Computed values

K6FeSi8 (space group P-1) by r2SCAN meta-GGA -> unit cell volume 456.3 Å³, number of atoms in the cell 15, volume per atom 30.42 Å³
Re3Mn3Pt2 (space group Amm2) by PET-OMat-S (machine-learned potential) -> unit cell volume (16 atoms) 217.7 Å³
tetragonal Mn3PtN (space group P-4m2, no. 115) by DFT (PBEsol) -> cell volume (Z = 1) 56.56 Å³
Cd2HgS2Te (space group I-4m2) by Stillinger-Weber (force field) -> conventional cell volume (Z = 2) 332.3 Å³, volume per atom 27.69 Å³
cubic Ba3WS6 (space group Fm-3m, no. 225) by DFT (PBEsol) -> unit cell volume 1121 Å³, number of formula units Z 4
orthorhombic Ba3SnTe4 (space group Pmm2, no. 25) by r2SCAN meta-GGA -> unit cell volume 336.9 Å³, number of formula units Z 1
α-Cu3(AsO4)2 (space group P21/c, no. 14) by r²SCAN+U -> cell volume V 296.9 Å³, number of atoms in the cell 26
tetragonal Ga4P3Sb (space group I-42m, no. 121) by GFN1-xTB (tight binding) -> unit cell volume 381.4 Å³, number of formula units Z 2, volume per atom 23.84 Å³
tetragonal Ti3MoCo2 (space group P4/mmm, no. 123) by r2SCAN meta-GGA -> unit-cell volume 83.06 Å³, number of formula units Z 1
rhombohedral In2NAs (space group R3m, no. 160) by DFT (PBE) -> cell volume (hexagonal axes) 533.8 Å³, number of atoms in the cell 24
tetragonal CsGeIBr2 (space group P4/mmm, no. 123) by r²SCAN+rVV10 -> conventional cell volume 178.2 Å³, number of formula units Z 1
monoclinic SnZrSe2Te2 (space group C2/m, no. 12) by HSE06+D3(BJ) -> volume of the conventional unit cell (Z = 2) 323.4 Å³, volume per atom 26.95 Å³
c-ZrO2 by MS2 -> unit cell volume (12 atoms) 131.6 Å³, volume per atom 10.97 Å³
tetragonal SrCu2O2 (space group I41/amd, no. 141) by DFT (PBEsol) -> unit-cell volume (20 atoms) 285.8 Å³
orthorhombic Fe3ZnAlB3 (space group Cmcm, no. 63) by r2SCAN meta-GGA -> unit-cell volume (Z = 4) 299.5 Å³
orthorhombic Zr3SnN (space group Cmcm, no. 63) by r²SCAN+rVV10 -> conventional cell volume 364.1 Å³, number of formula units Z 4